[r²SCAN+rVV10] rhombohedral AsP (R-3m): shear elastic modulus = 27.4 GPa, Young's modulus = 66.9 GPa, Poisson's ratio = 0.22, ρ_calc = 4.31 g cm⁻³, bulk modulus of elasticity = 25.8 GPa, universal anisotropy factor AU = 6.1
[PET-OMAD-S (machine-learned potential)] Ti4MoWP4 (P4/m): atomic volume = 13.7 A^3/atom
[r2SCAN] tetragonal Mg5PdIn4 (P4/mmm): mean Bader effective charge QB of Mg = 1.47 e, mean Bader effective charge QB of Pd = -2.04 e, mean Bader effective charge QB of In = -1.33 e
[r2SCAN] Zr6GaSb (Pm-3) (remark: doubtful): ρ(300 K) = 102.5 μΩ·cm
[r²SCAN with HSE06 band edges] trigonal Ag2ScInO4 (P-3m1), substitutional Zr on the Sc site (remark: further charges may be stable): donor level (+/0) above Ev = 2.13 eV, donor ionization energy (+/0) = 0.05 eV
[HSE06] Ba2FeO3F (P4/nmm), (100) surface, ending in Ba2FeO3F over Ba2FeO3F, from the bulk band edges: surface electron affinity χ = 0.69 eV
[r2SCAN] tetragonal Be2SnSiAs4 (I-4): square root of the c-axis mean-square displacement (MSD) of As at 298 K = 0.081 Å, 298 K rms displacement ⟨u_⊥c²⟩^(1/2) of arsenic atoms = 0.080 Å
[r²SCAN+U] quadruple perovskite HoCu3Fe4O12: O 2p PDOS per atom integrated over occupied states = 5.1, barycentre of the filled part of the O 2p band referenced to the valence band edge Ev = -3.06 eV
[r2SCAN] monoclinic Ge3Se2S (C2/m), (10-1) facet, top layer Ge3Se2S, then Ge3Se2S: outward displacement of the outermost Ge atoms relative to the slab centre = -0.22 Å, outward displacement of the outermost S atoms relative to the slab centre = -0.25 Å, outward displacement of the outermost Se atoms relative to the slab centre = -0.13 Å
[GFN1-xTB (tight binding)] monoclinic Ga4Al3As7 (C2), C2 site ordering, fraction of unlike pairs = 62% (remark: without LO-TO splitting): highest-frequency Γ mode without LO–TO splitting = 333 cm-1
[r2SCAN] orthorhombic La6PtZn5 (Cmmm), (010) facet, thickness t = 7.8 Å: calculated band gap Eg = 0.00 eV
[r²SCAN+rVV10] monoclinic Mn2Se3S (Pm): shear elastic modulus = 20.7 GPa, Young's modulus = 52.3 GPa, Poisson's ratio = 0.26, ρ_calc = 5.19 g cm⁻³, bulk modulus of elasticity = 27.7 GPa, universal anisotropy factor AU = 4.1
[r2SCAN] tetragonal MoSi2: (1/ρ)(dρ/dT) at 300 K = 0.43 % per K, electrical resistivity at 77 K = 1.0 μΩ·cm, resistivity of a 8 nm nanowire along the most favorable of the three axes at 300 K = 27 μΩ·cm, current-weighted carrier mean free path ℓ (300 K) = 42 nm, Drude momentum relaxation time at 300 K = 63 fs, Wiedemann–Franz estimate of κe at T = 300 K = 50 W/(m K)
[r2SCAN] orthorhombic Rb2NiCo2S4 (Fmmm): S 3p PDOS per atom integrated over occupied states = 4.8, barycentre of the filled part of the S 3p band referenced to the valence band edge Ev = -4.08 eV
[r²SCAN+rVV10] SmErS2Br2 (Pmm2) (remark: 4f levels left out): energy above the convex hull = 37 meV per atom, ρ_calc = 5.10 g cm⁻³
[r²SCAN+rVV10] hexagonal Ti3AlC2(0001) on a tetragonal OsAl2(001) substrate: shortest interfacial contact distance = 2.55 Å, interface dipole (ID) = 1.41 eV
[HSE06] PbCuO2Cl (Cmcm): calculated band gap Eg = 1.81 eV
[r2SCAN] rhombohedral CaZrAs2 (R-3m): ΔEf = -1.41 eV atom⁻¹
[AM05+SOC] monoclinic Sr2ThLi2S5 (C2/m): calculated band gap Eg = 1.56 eV
[r²SCAN+U] triclinic Fe5Ti3O12 (P1): calculated volume deformation potential of the minimum direct band gap = 1.40 eV, relative change in magnetic moment per unit volumetric strain, (dM/M)/(dV/V) = 0.09, bulk modulus of elasticity = 187 GPa
[BEEF-vdW] tetragonal Ti5NbCo4 (P4/mmm), (110) facet, thickness t = 8.3 Å: DOS near EF (about ±0.2 eV) = 0.927 states/eV per atom, spin polarization around the Fermi energy = 20.04 %, maximum site-projected spin moment = 0.796 Bohr magnetons
[r2SCAN] orthorhombic ScTi2Al3 (Imma): bare plasma frequency ωpl = 3.07 eV, root-mean-square Fermi velocity = 3.33 ×10⁵ m/s, ρλ = 19.4 ×10⁻¹⁶ Ω m², plasma frequency along the direction where it is lowest = 2.50 eV, highest plasma frequency ωp in any direction = 3.64 eV, figure of merit ρλ along the optimal transport axis = 13.8 ×10⁻¹⁶ Ω m²
[r²SCAN with HSE06 band edges] orthorhombic AgBiSCl2 (Cmcm), substitutional N on the S site: number of unpaired spins in charge state 0 = 1, number of unpaired spins in charge state -1 = 0.00
[r²SCAN+rVV10] CoAl2S4 (I-4): highest magnetic moment on any atom = 2.36 Bohr magnetons, spontaneous magnetization = 0.00 T, energy gain of the FM state over the most stable alternative spin configuration = -7.6 meV per magnetic atom